Calculated properties

With DFT (PBE), we obtain for Ru2CoNiSi8 (space group R3m) a volume of the unit cell (hexagonal axes, Z = 3) of 507.2 Å³.

With r2SCAN+rVV10, we obtain for Ba3Pt2Sb2 (space group R-3m) a volume of the unit cell (hexagonal axes, 21 atoms) of 770.1 Å³.

Calculations on Ag2CdSnSTe3 (space group Cm) with N12 yield a volume of the unit cell of 492.3 Å³ and a number of atoms in the cell of 16.

With MACE-MPA-0 (machine-learned potential), we obtain for niobium nickel silicide (NbNiSi) (space group Imma) a volume of the unit cell (12 atoms) of 159.0 Å³.

Calculations on HfGeO4 (space group P-4m2) with DFT (r2SCAN) yield a volume of the unit cell of 62.79 Å³ and a number of atoms in the cell of 6.

With HSEsol, we obtain for AlB2-type ZrB2 a volume of the unit cell of 30.06 Å³ and a number of atoms in the cell of 3.

With DFT (PBE), we obtain for yttrium cobalt arsenide (Y9Co2As4) (space group P4/mbm) a volume of the unit cell of 702.6 Å³, a number of formula units Z of 2 and a volume per atom of 23.42 Å³.

With BEEF-vdW, we obtain for CdCN2 (space group C2/m) a volume of the unit cell (Z = 2) of 111.9 Å³.

Calculations on HfGeP (space group P4/nmm) with hybrid DFT (HSE06) yield a volume of the unit cell (Z = 2) of 104.5 Å³.

With DFT (r2SCAN), we obtain for YCd4PO4 (space group P4/mmm) a volume of the unit cell (Z = 1) of 164.2 Å³.

Calculations on Ge (space group I41/amd) with GFN1-xTB (tight binding) yield a volume of the unit cell (4 atoms) of 97.55 Å³ and a volume per atom of 24.39 Å³.

Calculations on RbLiPbCl6 (space group P312) with PET-MAD-S 1.6 (machine-learned potential) yield a volume of the unit cell (9 atoms) of 281.3 Å³.

Calculations on intermetallic TiTa2Mo (space group P4/mmm) with DFT (r2SCAN) yield a volume of the unit cell of 68.68 Å³ and a number of atoms in the cell of 4.

With DFT (r2SCAN), we obtain for iron platinum arsenide (FePt5As) (space group P4/mmm) a volume of the unit cell (Z = 1) of 109.5 Å³ and a volume per atom of 15.64 Å³.

With DFT (r2SCAN), we obtain for thallium nickel sulfide (TlNiS) (space group P21/c) a volume of the unit cell of 257.6 Å³ and a number of formula units Z of 4.

With LAK, we obtain for In2Ga2PAs2Sb (space group Pm) a volume of the unit cell of 222.2 Å³ and a number of formula units Z of 1.